First-principles data

formula	space group	case	method	remark	result
Cu2In2SeS3	No. 5	Cu vacancy	r2SCAN with HSE06 band edges	-	transition level above valence band (0/-1) 0.05 eV; transition level below conduction band (0/-1) 1.04 eV
HgZnS2(11-20)	No. 160	7.9 Å film	HSE	-	surface energy 0.25 J/m²
Y5Rh2Pd	I4/mcm	-	r²SCAN	-	states at the Fermi level 0.83 per eV per atom
Fe3Pa(BO3)4	No. 1	-	r2SCAN+U	-	magnetic moment 0.15 μB per atom
La3PdAl3Ge2	P-62m	(10-10) surface, ending in La over Ge	r²SCAN	-	surface energy 0.92 J/m²
Ag2PdSe2	Immm	-	r²SCAN	-	formation energy -0.13 eV per atom
AgCu2SbS4	I-42m	Cu on Sb's site, in the growth that favours it most	r2SCAN with HSE06 band edges	further charges may be stable	formation energy with Fermi level at valence band top (charge -2) 2.05 eV; formation energy with Fermi level at valence band top (charge -3) 3.26 eV
BaPt2Si2	No. 15	-	r²SCAN	-	resistivity times mean free path along worst axis 41.1 ×10⁻¹⁶ Ω m²
Ti3Ir4Al	No. 51	-	r²SCAN	-	interband ε2 (3 eV) 24; interband ε2 (5 eV) 14
Y2Rh3CuGe4	No. 115	-	r²SCAN	-	states at the Fermi level 0.55 per eV per atom
Ca3ZrSi2O9	No. 14	Ca vacancy, site 4e at 0.36 0.08 0.39	DD-RSH-CAM	-	transition level above valence band (+4/+3) 0.86 eV; transition level below conduction band (+4/+3) 7.49 eV; transition level above valence band (+3/+2) 1.25 eV; transition level below conduction band (+3/+2) 7.10 eV; transition level above valence band (+2/+1) 2.33 eV; transition level below conduction band (+2/+1) 6.03 eV
NaNi(SO4)F·2H2O	No. 11	-	r2SCAN+U	-	bulk over shear modulus 2.03; longitudinal sound speed 5.37 km/s; transverse sound speed 2.93 km/s; mean sound speed 3.27 km/s; Debye temperature 459 K; minimum lattice thermal conductivity 1.4 W/(m K)
LuIrSi	Pnma	holes	r2SCAN+SOC	The undoped crystal's own electrons and holes change the coefficient by 10 μV/K or more up to 10²¹ per cm³ at 300 K, up to 10²¹ at 600 K and up to 10²¹ at 900 K, and the second set's often at heavier doping and lower temperature too. Those values, of which some even have their sign reversed, hang on the overlap, and on giving electrons and holes the same relaxation time. HSE06 gives these bands no gap	Seebeck coefficient at 900 K (doping 1e+18 per cm³) -12 μV/K; Seebeck coefficient at 900 K (doping 1e+19 per cm³) -12 μV/K; Seebeck coefficient at 900 K (doping 1e+20 per cm³) -12 μV/K; Seebeck coefficient at 900 K (doping 1e+21 per cm³) -11 μV/K
bixbyite In2O3	Ia-3	Mg on In's site next to a vacancy of In	HSE	Mg_In–v_In(-4) may not be converged	binding energy (positive if they attract) (Mg_In(-1) + v_In(-3) → Mg_In–v_In(-4)) -1.04 eV
Cu(111)/Mo2N(100) interface	-	-	r2SCAN+rVV10	-	work of separation 3.07 J/m²; work of adhesion (at most twice the metal's surface energy) 3.07 J/m²; contact angle 48.8 degrees; spacing 2.31 Å
LiScPtIn	No. 216	-	r²SCAN	-	volume 17.3 Å³ per atom